With r²SCAN-L, we obtain for CaAu5GaGe (Imm2) a near-Fermi-level density of states (DOS, window half-width ≈ 0.4 eV) of 0.357 states/eV per atom.